First-principles data

1. cubic perovskite RbCoF3: r2SCAN+U constant-volume heat capacity at 50 K 25.0 J/(mol K), constant-volume heat capacity at 100 K 64.5 J/(mol K), constant-volume heat capacity at 200 K 100.5 J/(mol K), constant-volume heat capacity at 298 K 112.0 J/(mol K), constant-volume heat capacity at 600 K 121.5 J/(mol K), constant-volume heat capacity at 1000 K 123.5 J/(mol K)